First-principles data

## monoclinic Tl3PmY2S6 in No. 12
r2SCAN+rVV10 results
remark: 4f levels left out
energy above the convex hull: 2 meV per atom
density ρ: 5.95 g/cc
spin-orbit-corrected formation energy per atom: -1.688 eV atom⁻¹

## VAsO2Cl in P21/m
r2SCAN+U results
energy above the convex hull: 193 meV per atom
density ρ: 4.17 g/cc

## tetragonal CsSrHF2 in No. 123
r2SCAN results
energy above the convex hull: 40 meV per atom
E_coh per atom: 3.92 eV atom⁻¹
density ρ: 3.94 g/cc

## monoclinic C16H16Br2O4S2 in No. 15
r2SCAN+rVV10 results
energy above the convex hull: 267 meV per atom
E_coh per atom: 4.68 eV atom⁻¹
density ρ: 1.96 g/cc

## orthorhombic ZnMn11O16 in No. 21
r2SCAN+U results
energy above the convex hull: 0.0 meV per atom
density ρ: 4.90 g/cc

## K2AgGeBr5 in Cmc21
r2SCAN+rVV10 results
energy above the convex hull: 25 meV per atom
E_coh per atom: 3.00 eV atom⁻¹
density ρ: 4.06 g/cc

## BiMgTaO5 in P21/c
r2SCAN results
energy above the convex hull: 90 meV per atom
E_coh per atom: 5.75 eV atom⁻¹
density ρ: 6.80 g/cc
spin-orbit-corrected formation energy per atom: -2.418 eV atom⁻¹

## monoclinic Na2Tl(CO3)(PO4) in No. 11
r2SCAN results
energy above the convex hull: 17 meV per atom
E_coh per atom: 4.78 eV atom⁻¹
density ρ: 4.11 g/cc
spin-orbit-corrected formation energy per atom: -1.844 eV atom⁻¹

## monoclinic Li4ThSe4 in No. 12
r2SCAN results
energy above the convex hull: 30 meV per atom
E_coh per atom: 4.08 eV atom⁻¹
density ρ: 4.29 g/cc
spin-orbit-corrected formation energy per atom: -1.600 eV atom⁻¹

## 6H-perovskite Ba3NdRu2O9 in No. 194
r2SCAN results
remark: 4f levels left out
energy above the convex hull: 0.0 meV per atom
density ρ: 6.55 g/cc
total moment (4f moments not included): 0.00 μB per formula unit

## triclinic C12H26N2O10 in No. 2
r2SCAN+rVV10 results
energy above the convex hull: 107 meV per atom
E_coh per atom: 4.42 eV atom⁻¹
density ρ: 1.52 g/cc

## trigonal SrNpIrO6 in No. 163
r2SCAN+U results
energy above the convex hull: 110 meV per atom
density ρ: 7.53 g/cc

## trigonal Sr3Ga3Ge2TaO14 in No. 150
r2SCAN results
energy above the convex hull: 0.0 meV per atom
E_coh per atom: 5.62 eV atom⁻¹
density ρ: 5.43 g/cc
spin-orbit-corrected formation energy per atom: -2.599 eV atom⁻¹

## tetragonal BiCuOS in No. 129
r2SCAN results
energy above the convex hull: 0.0 meV per atom
E_coh per atom: 3.76 eV atom⁻¹
density ρ: 8.29 g/cc
spin-orbit-corrected formation energy per atom: -0.652 eV atom⁻¹

## orthorhombic Sr2AlSi in No. 38
r2SCAN results
energy above the convex hull: 20 meV per atom
E_coh per atom: 3.39 eV atom⁻¹
density ρ: 3.13 g/cc

## triclinic SrBi4Fe5O15 in No. 1
r2SCAN+U results
energy above the convex hull: 37 meV per atom
density ρ: 7.23 g/cc
spin-orbit-corrected formation energy per atom: -1.573 eV atom⁻¹

## monoclinic Cs3Dy2YS6 in No. 12
r2SCAN+rVV10 results
remark: 4f levels left out
energy above the convex hull: 3 meV per atom
density ρ: 4.87 g/cc

## orthorhombic Ca6RuN5 in No. 63
r2SCAN results
energy above the convex hull: 43 meV per atom
E_coh per atom: 4.43 eV atom⁻¹
density ρ: 3.26 g/cc

## OsSbS in P21/c
r2SCAN results
energy above the convex hull: 0.0 meV per atom
E_coh per atom: 4.87 eV atom⁻¹
density ρ: 10.21 g/cc
spin-orbit-corrected formation energy per atom: -0.320 eV atom⁻¹
experiment: density = 10.35 g/cm³ (arsenopyrite type, 298 K, X-ray density)

## K4PbNp3O12 in Im-3m
r2SCAN+U results
energy above the convex hull: 1 meV per atom
density ρ: 6.49 g/cc

## SrSb2F12 in P-1
r2SCAN+rVV10 results
energy above the convex hull: 0.0 meV per atom
E_coh per atom: 4.12 eV atom⁻¹
density ρ: 4.73 g/cc
spin-orbit-corrected formation energy per atom: -2.906 eV atom⁻¹

## rhombohedral LiPmS2 in No. 166
r2SCAN results
remark: 4f levels left out
energy above the convex hull: 4 meV per atom
density ρ: 4.11 g/cc

## hexagonal NaAgBrCl in No. 187
r2SCAN+rVV10 results
energy above the convex hull: 98 meV per atom
E_coh per atom: 2.97 eV atom⁻¹
density ρ: 3.74 g/cc

## In2GeS4 in C2/m
r2SCAN results
energy above the convex hull: 80 meV per atom
E_coh per atom: 3.48 eV atom⁻¹
density ρ: 4.57 g/cc

## Na4MgTeO6 in C2
r2SCAN results
energy above the convex hull: 0.0 meV per atom
E_coh per atom: 4.05 eV atom⁻¹
density ρ: 4.12 g/cc
spin-orbit-corrected formation energy per atom: -1.928 eV atom⁻¹

## cubic ThTaN3
r2SCAN results
energy above the convex hull: 227 meV per atom
E_coh per atom: 7.14 eV atom⁻¹
density ρ: 11.42 g/cc
spin-orbit-corrected formation energy per atom: -1.479 eV atom⁻¹

## monoclinic Na3Sc2RuO6 in No. 12
r2SCAN results
energy above the convex hull: 33 meV per atom
E_coh per atom: 5.39 eV atom⁻¹
density ρ: 4.36 g/cc

## trigonal CdVSbO6 in No. 163
r2SCAN results
energy above the convex hull: 87 meV per atom
E_coh per atom: 4.65 eV atom⁻¹
density ρ: 5.83 g/cc
spin-orbit-corrected formation energy per atom: -1.831 eV atom⁻¹

## orthorhombic KNa2NpO4 in No. 69
r2SCAN+U results
energy above the convex hull: 18 meV per atom
density ρ: 5.60 g/cc

## cubic Cs2LiAmI6 in No. 225
r2SCAN+rVV10 results
energy above the convex hull: 9 meV per atom
E_coh per atom: 3.00 eV atom⁻¹
density ρ: 4.96 g/cc
spin-orbit-corrected formation energy per atom: -1.549 eV atom⁻¹

## triclinic C17H12Cl2FeO in No. 2
r2SCAN+rVV10 results
energy above the convex hull: 263 meV per atom
E_coh per atom: 5.18 eV atom⁻¹
density ρ: 1.78 g/cc

## Rb3RhF6 in C2/m
r2SCAN results
energy above the convex hull: 0.0 meV per atom
E_coh per atom: 3.90 eV atom⁻¹
density ρ: 4.21 g/cc